Calculated properties

Formula, Symmetry, Functional, Remark, Result
orthorhombic GeSiCSn, No. 25, PBEsol, -, cell volume V (4 atoms) 72.35 Å³
cubic InOsKH6, No. 216, r2SCAN, -, cell volume V (Z = 4) 366.1 Å³
monoclinic TiSc2Sb2S8, No. 12, HSE06+D3, -, cell volume V 596.7 Å³; number of atoms in the cell 26
Mg7HfSn7GeF48, R3, r2SCAN, -, "cell volume V (hexagonal axes, Z = 3) 2650 Å³; volume per atom 13.80 Å³"
tetragonal AlFe4, No. 87, r2SCAN, -, cell volume V (10 atoms) 121.7 Å³; volume per atom 12.17 Å³
tetragonal Cs2SeBr2Cl4, No. 139, r²SCAN+rVV10, -, cell volume V 558.4 Å³; number of formula units Z 2
monoclinic Au2RhCoLa8, No. 10, r2SCAN, -, cell volume V (Z = 1) 379.0 Å³; volume per atom 31.58 Å³
RuCu8, I4/mmm, PET-OMat-S (machine-learned potential), -, cell volume V (Z = 2) 218.6 Å³; volume per atom 12.14 Å³
orthorhombic FeMg4Ca, No. 51, PBE, -, cell volume V (12 atoms) 282.0 Å³; volume per atom 23.50 Å³
tetragonal Co4WHf5, No. 123, r2SCAN, -, cell volume V 164.3 Å³; number of formula units Z 1
Cu2SiS3, Imm2, HSE06, -, cell volume V 213.7 Å³; number of atoms in the cell 12
trigonal ZnPb5S6, No. 164, HSE06, -, cell volume V 296.3 Å³; number of formula units Z 1; volume per atom 24.69 Å³
rhombohedral HfZr4N5, No. 166, r2SCAN, -, cell volume V (hexagonal axes) 358.7 Å³; number of atoms in the cell 30
orthorhombic Mg2CaSe3, No. 71, SCAN+rVV10, -, cell volume V 266.2 Å³; number of atoms in the cell 12
hexagonal Nb2LiB6, No. 191, r²SCAN+rVV10, -, cell volume V (Z = 1) 80.10 Å³
CoNi4Si10, Immm, PET-OMat-S (machine-learned potential), -, cell volume V (30 atoms) 394.3 Å³
orthorhombic NbTiB4, No. 71, r2SCAN, -, cell volume V (Z = 2) 106.6 Å³
tetragonal BiKSe2, No. 127, PBEsol, -, cell volume V 221.4 Å³; number of atoms in the cell 8; volume per atom 27.68 Å³
monoclinic UMn2Tl3Se6, No. 12, r²SCAN+rVV10, -, cell volume V (24 atoms) 620.9 Å³; volume per atom 25.87 Å³
calcite-type gallium borate, -, vdW-DF2, -, "cell volume V (hexagonal axes, 30 atoms) 279.3 Å³"
triclinic Ag14Sb12O37, No. 1, r2SCAN, -, cell volume V (Z = 1) 842.9 Å³; volume per atom 13.38 Å³
tetragonal CoMo2, No. 140, EAM (force field), -, cell volume V (Z = 4) 171.8 Å³
zinc blende strontia, No. 216, PET-OMat-S (machine-learned potential), -, cell volume V 178.2 Å³; number of atoms in the cell 8
rhombohedral SrGeCl6, No. 166, SOGGA, doubtful: it relaxed to a cell whose proportions differ from the given one's by over 8%, cell volume V (hexagonal axes) 715.7 Å³; number of atoms in the cell 24